First-principles data

Within r²SCAN, Cd$_{6}$TiO$_{8}$ (Fm-3m) is found to have an electrons per atom (filled shells, Cd 4d) of 9.9, a band centre from the valence band top (filled shells, Cd 4d) of -6.94 eV, an electrons per atom (filled shells, Ti 3d) of 1.9, a band centre from the valence band top (filled shells, Ti 3d) of -3.41 eV, an electrons per atom (filled shells, O 2p) of 5.2 and a band centre from the valence band top (filled shells, O 2p) of -2.39 eV.
A native O interstitial (O$_{\mathrm{i}}$) in Cu$_{2}$MgO$_{4}$ (I4$_{1}$/a) (in equilibrium with the phases into which the crystal would decompose) was studied in r2SCAN with HSE06 band edges, where its formation energy with Fermi level at valence band top (charge +2) equals 0.44 eV, its formation energy with Fermi level at valence band top (charge +1) equals 1.12 eV and its formation energy with Fermi level at valence band top (charge 0) equals 2.13 eV.
amorphous Si38Al37Ca25 oxide was studied in r2SCAN+rVV10 (remark: a learned potential made the glass; this method failed its lab check; its conductivities tend to be low), where its Allen-Feldman thermal conductivity (100 K) equals 0.473 W/(m K), its Allen-Feldman thermal conductivity (150 K) equals 0.665 W/(m K), its Allen-Feldman thermal conductivity (200 K) equals 0.796 W/(m K), its Allen-Feldman thermal conductivity (250 K) equals 0.888 W/(m K), its Allen-Feldman thermal conductivity (400 K) equals 1.04 W/(m K) and its Allen-Feldman thermal conductivity (500 K) equals 1.09 W/(m K).
Within r²SCAN, Sc$_{5}$Mg$_{2}$Rh$_{2}$Pd (P4/mbm) is found to have a permittivity at 633 nm (ε1) of -5.3 and a permittivity at 633 nm (ε2) of 15.
The (101) face of Ag$_{3}$CuIn$_{4}$Te$_{8}$ (P-4) (2 Te termination above 2 In, from the bulk band edges) was studied in r2SCAN+rVV10, where its surface electron affinity equals 4.6 eV.
Within r²SCAN, face-centered cubic Ho is found to have a permittivity at 633 nm (ε1) of -3.5 and a permittivity at 633 nm (ε2) of 17.
YbBr$_{2}$ (Pbcn) was studied in r²SCAN, where its theoretical band gap equals 1.0 eV.
Within CHGNet 0.3.0 (machine-learned potential), 8H-SiC (-2.4% biaxial strain in the (11-20) plane) is found to have an energy relative to the unstrained cell of 9.938 meV/atom and a mean in-plane stress, positive in tension of -7.025 GPa.